* AuO4Re [Cmcm, No. 63]: r²SCAN unit-cell volume (24 atoms) 404.6 Å³, volume per atom 16.86 Å³
* O6Pb2SnZr [P4/mmm, No. 123]: PBEsol volume of the unit cell (10 atoms) 138.9 Å³
* Cd2MgTe3 [Imm2, No. 44]: r²SCAN cell volume V 416.9 Å³, number of formula units Z 2, volume per atom 34.74 Å³
* SrCuN [Pnma]: r²SCAN unit-cell volume 638.6 Å³, number of atoms in the cell 36